Calculated properties

Q: What does GFN1-xTB (tight binding) give for NbSi4C5 (R3m)?
A: The unit cell volume (hexagonal axes) is 354.1 Å³ and the number of formula units Z is 3.

Task: estimate the r²SCAN-L result for Mo (P6<sub>3</sub>/mmc, hexagonal).
Answer: unit cell volume 32.29 Å³, number of atoms in the cell 2 and volume per atom 16.14 Å³

Q: What does PBEsol give for Ga4AlIn3As6Sb2 (Cm)?
A: The volume of the unit cell is 838.9 Å³ and the number of formula units Z is 2.

Task: estimate the r²SCAN+U+rVV10 result for Cs<sub>2</sub>MnTiBr<sub>6</sub> (P4/mmm, tetragonal).
Answer: cell volume 313.2 Å³, number of formula units Z 1 and volume per atom 31.32 Å³